{"compound": "CsAuBiAs", "space_group": "C2221", "method": "r2SCAN+rVV10", "unit cell volume (Z = 8) [Å³]": 1070}
{"compound": "La2InGe", "space_group": "Amm2", "method": "PBEsol", "unit cell volume [Å³]": 229.4, "number of formula units Z": 2, "volume per atom [Å³]": 28.68}
{"compound": "monoclinic As2Se3", "space_group": "P21/c", "method": "r2SCAN+rVV10", "unit-cell volume [Å³]": 523.0, "number of formula units Z": 4}
{"compound": "Ca2PtAl", "space_group": "Amm2", "method": "r²SCAN", "volume of the conventional unit cell [Å³]": 205.6, "number of atoms in the cell": 8, "volume per atom [Å³]": 25.70}
{"compound": "Ca3Cd2P4", "space_group": "C2/m", "method": "r²SCAN", "unit cell volume [Å³]": 402.0, "number of formula units Z": 2}
{"compound": "InTeI", "space_group": "P21/c", "method": "r2SCAN+rVV10", "volume of the conventional unit cell (Z = 4) [Å³]": 468.0}
{"compound": "TaW7", "space_group": "R-3m", "method": "r²SCAN", "unit-cell volume (hexagonal axes, Z = 6) [Å³]": 772.8}
{"compound": "LaB3O6", "space_group": "C2/c", "method": "HSE06", "conventional cell volume [Å³]": 422.8, "number of atoms in the cell": 40, "volume per atom [Å³]": 10.57}